Simulation summary

At the HSE06 hybrid DFT level, VNbO4 [C2/m] shows a unit cell volume of 304.6 Å³ and a number of formula units Z of 4. According to rVV10, ZrSn2S2Se4 [C2/m] has a conventional cell volume of 465.4 Å³ and a number of formula units Z of 2. At the BEEF-vdW level, ZnRb2GeSe4 [I-42m, tetragonal] shows a unit cell volume of 488.8 Å³ and a number of atoms in the cell of 16. According to r2SCAN meta-GGA, CeLiSbO [P4/nmm, tetragonal] has a unit cell volume of 163.6 Å³ and a number of formula units Z of 2. According to GGA-PBEsol, BiAs3O6 [P4_332, cubic] has a unit cell volume (80 atoms) of 1322 Å³. At the GGA-PBEsol level, BAl4P4As [I-4] shows a cell volume V (20 atoms) of 375.1 Å³. At the PET-OMat-S+D3(BJ) (machine-learned potential) level, ordered Cd0.5Zn0.5Se [P-4m2, tetragonal] shows a cell volume V of 102.2 Å³, a number of atoms in the cell of 4 and a volume per atom of 25.54 Å³. At the DFT-LDA level, Ca3AsCl3 [Pm-3m] shows a cell volume V of 178.3 Å³ and a number of atoms in the cell of 7. At the SevenNet-0 (machine-learned potential) level, ZnMgPb2Te4 [Pmmm, orthorhombic] shows a cell volume V (8 atoms) of 244.0 Å³. According to HSE06 hybrid DFT, TiHf2Li [P4/mmm, tetragonal] has a unit-cell volume of 79.98 Å³, a number of formula units Z of 1 and a volume per atom of 19.99 Å³. At the GGA-PBE level, Mo [Im-3m] shows a volume of the unit cell of 31.80 Å³ and a number of atoms in the cell of 2. According to GGA-PBEsol, MoReO6 [P42_12, tetragonal] has a volume of the unit cell of 215.4 Å³ and a number of formula units Z of 2. According to SG4, Zn2SeTe [R3m] has a volume of the unit cell (hexagonal axes) of 601.9 Å³ and a number of atoms in the cell of 24. According to r2SCAN+SOC, tetragonal barium titanate [P4mm, tetragonal] has a unit cell volume of 64.66 Å³ and a number of atoms in the cell of 5. At the r2SCAN meta-GGA level, Th3LiAsO5 [P4/nmm, tetragonal] shows a cell volume V of 634.0 Å³, a number of formula units Z of 4 and a volume per atom of 15.85 Å³. At the PET-OMat-S (machine-learned potential) level, CoRhMo2 [Pmmm, orthorhombic] shows a unit cell volume of 55.50 Å³ and a number of atoms in the cell of 4.